DFT results

* orthorhombic MnP: DFT-r2SCAN total magnetic moment 0.00 μB per formula unit
* Fe5Si2Ge in I4/mmm: mBEEF (remark: another spin order may be lower) total magnetic moment 4.0 μB per formula unit
* Sc2Be3SiC4 in P-3m1, No. 164: DFT-r2SCAN total magnetic moment 0.00 μB per formula unit
* FeCoNi in I4mm: DFT-PBEsol total magnetic moment 4.93 μB per formula unit
* Cu3S4 in P-4: DFT-PBE total magnetic moment 0.00 μB per formula unit
* MnRhGa in P6_3/mmc, No. 194: DFT-r2SCAN (remark: the magnetic order is undecided) total magnetic moment 3.9 μB per formula unit
* Pr7Pt3 in P6_3mc, No. 186: DFT-r2SCAN (remark: 4f moments left out) total magnetic moment 0.00 μB per formula unit
* Sr2Zn5Ga3 in P4mm, No. 99: DFT-r2SCAN total magnetic moment 0.00 μB per formula unit
* CsRbPdGe2 in Pmma, No. 51: r2SCAN+rVV10 total magnetic moment 0.00 μB per formula unit
* MnCo7 in P-6m2, No. 187: PBEsol+SOC (remark: doubtful) total magnetic moment 6.24 μB per formula unit
* MgMn4O8 in Pm, No. 6: r2SCAN+U total magnetic moment 0.00 μB per formula unit
* Tl5NpSe4 in C2/m, No. 12: r2SCAN+rVV10 total magnetic moment 3.95 μB per formula unit
* RbAlSn2Ge3 in P42/mmc: DFT-r2SCAN total magnetic moment 0.00 μB per formula unit
* Sr5V3O13 in P6_3/m, No. 176: DFT-r2SCAN total magnetic moment 0.00 μB per formula unit
* AlB2-type CrB2 in P6/mmm: DFT-PBEsol (remark: other calculations of this phase find no net moment) total magnetic moment 0.63 μB per formula unit
* Y2GaS2 in P4/nmm: r2SCAN+rVV10 total magnetic moment 0.00 μB per formula unit